Calculations on Cd3O2S (Cc, no. 9) with HSE06 yield a volume of the unit cell of 452.2 Å³ and a number of formula units Z of 4. With MACE-MPA-0 (machine-learned potential), we obtain for HfZrNb2O8 (Cm) a volume of the unit cell of 333.2 Å³, a number of atoms in the cell of 24 and a volume per atom of 13.89 Å³.